First-principles data

1. TaCo2 (I4_1/amd): PET-OMat-S (machine-learned potential) volume of the conventional unit cell (Z = 8) 306.3 Å³
2. orthorhombic Sr2Ge (Pnma): DFT (r2SCAN) volume of the unit cell (12 atoms) 403.8 Å³
3. CaMn2P2 (P-3m1): r2SCAN+rVV10 volume of the conventional unit cell (Z = 1) 96.35 Å³
4. Hf4Ti2PdSb (Pm): DFT (LDA) cell volume V (Z = 1) 146.0 Å³
5. AgSn2 (Pnnm): DFT (r2SCAN) cell volume 153.6 Å³, number of formula units Z 2
6. vacancy-ordered double perovskite Cs2TiBr6: DFT (r2SCAN) volume of the conventional unit cell 1264 Å³, number of atoms in the cell 36
7. Cd3Pt4Ga (I4/mmm): DFT (r2SCAN) cell volume V 263.1 Å³, number of formula units Z 2
8. SnVF4 (P21/c): r2SCAN+U+rVV10 cell volume 1034 Å³, number of formula units Z 12
9. PdAg2Cu3Sn2 (Pm): DFT (PBE) unit cell volume (8 atoms) 132.5 Å³
10. KFeCl4 (Pnna): r2SCAN+U+rVV10 unit-cell volume (24 atoms) 670.6 Å³
11. NbPd2Al (P4/mmm): rSCAN conventional cell volume 60.29 Å³, number of formula units Z 1
12. CaP3 (C2/m): DFT (r2SCAN) unit-cell volume 328.3 Å³, number of atoms in the cell 16, volume per atom 20.52 Å³
13. Cu3GeO4 (Cm): rVV10 volume of the conventional unit cell (Z = 2) 186.2 Å³
14. KLaZrNbO6 (F-43m): DFT (PBEsol) unit cell volume (40 atoms) 536.0 Å³
15. Zr2RhNiCu2Al2 (P-4m2): r2SCAN+rVV10 unit cell volume 118.6 Å³, number of formula units Z 1, volume per atom 14.83 Å³
16. Cs18Ti4O17 (P-1): DFT (r2SCAN) cell volume V 2030 Å³, number of formula units Z 2, volume per atom 26.02 Å³
17. MnCo2Pb (Fm-3m): MACE-MPA-0 (machine-learned potential) cell volume (Z = 4) 231.9 Å³
18. ScCuO2 (Cmcm): SevenNet-0 (machine-learned potential) cell volume V 208.7 Å³, number of atoms in the cell 16, volume per atom 13.05 Å³
19. KInGe4Se6S4 (C222_1): r2SCAN+rVV10 unit cell volume 1868 Å³, number of formula units Z 4
20. SiTe (Cmc21): r2SCAN+rVV10 unit cell volume (8 atoms) 229.9 Å³, volume per atom 28.73 Å³
21. Ag3Pt3Si2 (Pmmm): DFT (LDA) unit cell volume 118.4 Å³, number of atoms in the cell 8
22. GeC (P3m1): GFN1-xTB (tight binding) volume of the conventional unit cell (20 atoms) 248.5 Å³
23. Sc2PCl3 (P4/mmm): PET-MAD-S 1.6 (machine-learned potential) unit-cell volume (Z = 1) 137.2 Å³
24. BaGeF4 (Amm2): DFT (PBEsol) volume of the unit cell (12 atoms) 213.9 Å³, volume per atom 17.82 Å³